Ru6GeSi2 [P-6] was studied in AM05, where its unit cell volume equals 121.1 Å³, its number of atoms in the cell equals 9 and its volume per atom equals 13.46 Å³.